According to HSE06 hybrid DFT, La3CsCBr6 in C2/m, no. 12 has a calculated band gap Eg of 0.9 eV. According to HSE06 hybrid DFT, GaKGeSe4 in Pnnm, no. 58 has a calculated band gap Eg of 2.5 eV. When GaKGeSe4 (monoclinic) is measured, the band gap is 2.32 eV.